[HSE06] sinoite (Si2N2O), vacancy–F complex (V_N–F_O) (remark: F_O–v_N(+4) may not be converged; F_O–v_N can rearrange into a lower defect; at or just beyond a band edge in HSE06): (4+/2+) level relative to the valence band maximum = -0.03 eV, (4+/2+) level's depth below the conduction band minimum = 6.64 eV
[r2SCAN+rVV10 with HSE06 band edges] monoclinic Ba3P2Se8 in P21/c, Y substituting for Ba (Y_Ba), Wyckoff position 4e at (0.08, 0.01, 0.15) (remark: further charges may be stable): (+/−) level relative to the valence band maximum = 1.72 eV, (+/−) level's depth below the conduction band minimum = 0.32 eV